Calculated properties

- TaW2N3 [P63mc]: DFT-r2SCAN unit cell volume 145.5 Å³, number of atoms in the cell 12
- RuRhInSb4 [P21/c]: r2SCAN+rVV10 unit cell volume 626.9 Å³, number of formula units Z 4
- La2Al2Ge3 [#166]: DFT-r2SCAN unit cell volume (hexagonal axes) 520.8 Å³, number of formula units Z 3
- dimanganese silicate [#227]: DFT-PBEsol (remark: not the ground state) unit cell volume 579.8 Å³, number of atoms in the cell 56
- Au2ZnGe [Fm-3m]: rev-vdW-DF2 unit cell volume (16 atoms) 278.3 Å³
- TiRh8 [#139]: DFT-r2SCAN unit cell volume (18 atoms) 249.4 Å³, volume per atom 13.85 Å³
- PtPd [#187]: PET-OMAD-S (machine-learned potential) unit cell volume 29.59 Å³, number of formula units Z 1, volume per atom 14.80 Å³
- Pu3Pb [P4mm]: DFT-PBEsol unit cell volume (Z = 1) 97.93 Å³